r2SCAN gives SrPt₄In in F-43m an interband ε2 (0.5 eV) of 45, an interband ε2 (0.75 eV) of 75, an interband ε2 (1 eV) of 30, an interband ε2 (1.25 eV) of 23, an interband ε2 (1.5 eV) of 26 and an interband ε2 (2 eV) of 30.
r2SCAN gives Ca₂LaRh₉ in R-3m an interband ε2 (0.5 eV) of 122, an interband ε2 (0.75 eV) of 72, an interband ε2 (1 eV) of 58, an interband ε2 (1.25 eV) of 44, an interband ε2 (1.5 eV) of 36 and an interband ε2 (2 eV) of 27.
r2SCAN predicts that Ca₂Zn₂In₃ in Cmcm has an interband ε2 (0.5 eV) of 76, an interband ε2 (0.75 eV) of 45, an interband ε2 (1 eV) of 25, an interband ε2 (1.25 eV) of 20, an interband ε2 (1.5 eV) of 25 and an interband ε2 (2 eV) of 24.
r2SCAN gives YAuIn₂ in I4/mmm an interband ε2 (0.5 eV) of 66, an interband ε2 (0.75 eV) of 61, an interband ε2 (1 eV) of 58, an interband ε2 (1.25 eV) of 57, an interband ε2 (1.5 eV) of 40 and an interband ε2 (2 eV) of 19.
r2SCAN+rVV10 gives LaIrSb2 in Cmmm an interband ε2 (0.5 eV) of 22, an interband ε2 (0.75 eV) of 18, an interband ε2 (1 eV) of 17, an interband ε2 (1.25 eV) of 18, an interband ε2 (1.5 eV) of 18 and an interband ε2 (2 eV) of 20.
r2SCAN gives terbium trialuminide in R-3m an interband ε2 (0.5 eV) of 58, an interband ε2 (0.75 eV) of 33, an interband ε2 (1 eV) of 29, an interband ε2 (1.25 eV) of 31, an interband ε2 (1.5 eV) of 32 and an interband ε2 (2 eV) of 27.
r2SCAN predicts that MgAg5 in Amm2 has an interband ε2 (0.5 eV) of 74, an interband ε2 (0.75 eV) of 31, an interband ε2 (1 eV) of 22, an interband ε2 (1.25 eV) of 17, an interband ε2 (1.5 eV) of 11 and an interband ε2 (2 eV) of 4.0.